Calculated properties

Calculations on Co3Se4 (P2/m, no. 10) with r2SCAN yield a net moment of 0.00 μB per atom.

Calculations on W2Mo (I4/mmm, no. 139) with r2SCAN yield a permittivity at 633 nm (ε1) of 5.4 and a permittivity at 633 nm (ε2) of 29.

With r2SCAN, we obtain for Ag2Ir2O5 (P21/c) a net moment of 0.00 μB per atom.

With r²SCAN+rVV10, we obtain for Im-3m Ta(110) on P42/mnm SnO2(100) a shortest distance across of 1.96 Å and an interface dipole of -0.90 eV.

With HSE06, we obtain for rhombohedral double perovskite La2NiMnO6 a sizes of the largest moments within atomic spheres (Mn) of 2.72 μB and a sizes of the largest moments within atomic spheres (Ni) of 1.67 μB. Experimentally, La2NiMnO6 (double perovskite) has an ordered moment of 3 μB (ceramic, for Mn, neutron diffraction) and an ordered moment of 1.9 μB (ceramic, for Ni, neutron diffraction).

Calculations on HfCo6As4 (P-6m2) with r2SCAN yield a volume of 12.9 Å³ per atom.

With r²SCAN+U, we obtain for Mn3CrP6Te2O24 (P1, no. 1) an energy above hull of 54 meV/atom, a density of 3.73 g/cm³ and a formation energy with spin-orbit coupling of -2.166 eV/atom.

Calculations on K2MoBr4F2 (Fmmm, no. 69) with r²SCAN+U+rVV10 yield a field gradient Vzz (K) of 0.49 ×10²¹ V/m², a field gradient's asymmetry (K) of 0.34, a quadrupole coupling size (K) of 0.720 MHz, a highest NQR line (K) of 0.367 MHz, a field gradient Vzz (Mo) of 18.4 ×10²¹ V/m² and a field gradient's asymmetry (Mo) of 0.07.

Calculations on Na3Cr3TiSe8 (R-3m, no. 166) with r2SCAN yield a quadrupole coupling size (Cr) of 3.02 MHz, a highest NQR line (Cr) of 1.53 MHz, a field gradient Vzz (Ti) of 0.142 ×10²¹ V/m², a field gradient's asymmetry (Ti) of 0.00, a quadrupole coupling size (Ti) of 0.847 MHz and a highest NQR line (Ti) of 0.181 MHz.

With PBEsol, we obtain for ordered InAs0.4P0.4Sb0.2 (P1, no. 1) a volume of 28.0 Å³ per atom.

Calculations on MgF2 (I4_1/amd, no. 141) with r2SCAN yield a rms displacement along one axis at 0 K (Mg) of 0.050 Å and a rms displacement along one axis at 0 K (F) of 0.061 Å.

Calculations on Sr2Mg2Ge3 (Cmcm, no. 63) with r2SCAN yield a density of 4.31 g/cm³, an energy above competing phases of 33 meV/atom, a cohesive energy of 3.22 eV/atom and a states at Fermi level of 0.22 per eV per atom.

Calculations on VMnB4 (P6/mmm, no. 191) with r2SCAN yield an interband ε2 (0.5 eV) of 40, an interband ε2 (0.75 eV) of 46, an interband ε2 (1 eV) of 38, an interband ε2 (1.25 eV) of 34, an interband ε2 (1.5 eV) of 27 and an interband ε2 (2 eV) of 19.

Calculations on zinc-blende Si0.5Ge0.5 ([110] axis strained uniaxially by +2.25%) with r2SCAN yield a lowest optical phonon at the zone centre (negative if imaginary) of 403.9 cm⁻¹.

With r2SCAN, we obtain for SrCa6La (C2/m, no. 12) a states at the Fermi level per eV per atom of its element (Sr 4d) of 0.99, a states at the Fermi level per eV per atom of its element (Ca 3d) of 0.53, a states at the Fermi level per eV per atom of its element (La 5d) of 1.06 and a states at the Fermi level per eV per atom of its element (La 4f) of 0.048.

Calculations on AgMgSe2 (P4/mmm, no. 123) with r2SCAN yield an interband ε2 (0.5 eV) of 25, an interband ε2 (0.75 eV) of 10, an interband ε2 (1 eV) of 4.1, an interband ε2 (1.25 eV) of 1.8, an interband ε2 (1.5 eV) of 1.4 and an interband ε2 (2 eV) of 4.6.